Formula	Symmetry	System	Theory	Energy of mixing [meV per atom]	Regular-solution coefficient of the mixing energy [eV per shared site]	net spin magnetization [μ_B/atom]	ρ [g/cm^3]	Excess volume relative to Vegard's law [%]
Co2Mn0.25Ti0.75Sn	Fm-3m	random mixed crystal	r2SCAN	2.6	0.055	0.69	8.65	0.2